DFT results

At the PBEsol on HSE06 bands + SOC level, holes in chalcopyrite MgSiP₂ shows a drift mobility at 300 K of 260 cm²/(V s), a weighted mobility at 300 K of 84 cm²/(V s), a diffusion coefficient at 300 K of 6.7 cm²/s, a momentum relaxation time at 300 K of 77 fs, an acoustic branches share of resistance to nearest 5 percent of 10 and a conductivity mass at 300 K of 0.52 m_e.